Calculated properties

| compound | symmetry | functional | result |
|---|---|---|---|
| tetragonal lithium hexafluoroplatinate(IV) (Li$_{2}$PtF$_{6}$) | P4$_{2}$/mnm | GGA-PBE | unit cell volume 208.9 Å³; number of formula units Z 2; volume per atom 11.61 Å³ |
| tetragonal LiMg$_{2}$Hg$_{2}$ | P4/mbm | r²SCAN | unit cell volume 212.7 Å³; number of atoms in the cell 10; volume per atom 21.27 Å³ |
| tetragonal Mn$_{2}$Mo$_{3}$Pt$_{2}$Ni$_{3}$ | P4/mmm | GGA-PBEsol | unit cell volume 132.0 Å³; number of atoms in the cell 10 |
| antifluorite lithium telluride | Fm$\bar{3}$m | PBEsol+D3(BJ) | cell volume V (12 atoms) 253.9 Å³; volume per atom 21.16 Å³ |
| orthorhombic Na$_{2}$CrN$_{2}$ | Ibam | GGA-PBEsol | volume of the conventional unit cell (20 atoms) 258.8 Å³; volume per atom 12.94 Å³ |
| tetragonal Ni$_{13}$Cu$_{2}$Ge$_{5}$ | P4/m | r²SCAN | conventional cell volume (20 atoms) 223.2 Å³ |
| monoclinic Li$_{3}$Cu$_{5}$Ge$_{4}$O$_{12}$ | P2/m | r²SCAN | unit cell volume 249.4 Å³; number of atoms in the cell 24 |
| orthorhombic YAu | Cmcm | PET-OMat-S (machine-learned potential) | unit cell volume 192.3 Å³; number of atoms in the cell 8; volume per atom 24.03 Å³ |
| hexagonal LuNi$_{5}$ | P6/mmm | SevenNet-0 (machine-learned potential) | unit cell volume (6 atoms) 79.14 Å³; volume per atom 13.19 Å³ |
| Mg2Pd5Ag | Pbam | r²SCAN | cell volume V (Z = 2) 248.3 Å³; volume per atom 15.52 Å³ |
| monoclinic CuBiCl$_{4}$ | C2/m | r2SCAN+D3(BJ)-ATM | unit cell volume (Z = 2) 306.3 Å³; volume per atom 25.52 Å³ |
| hexagonal InTaS$_{2}$ | P$\bar{6}$m2 | r²SCAN | cell volume V (Z = 1) 83.68 Å³ |
| Rb2VW3O12 | Cm | PBE+U | unit cell volume 556.9 Å³; number of formula units Z 2 |
| monoclinic Ga$_{2}$AsP | Cm | PET-OMAD-S (machine-learned potential) | cell volume V (16 atoms) 341.7 Å³ |
| orthorhombic GeNCl | Pca2$_{1}$ | rev-vdW-DF2 | cell volume (Z = 4) 238.7 Å³; volume per atom 19.89 Å³ |
| trigonal NbTaInC | P$\bar{3}$m1 | r2SCAN+SOC | conventional cell volume 125.3 Å³; number of atoms in the cell 8; volume per atom 15.66 Å³ |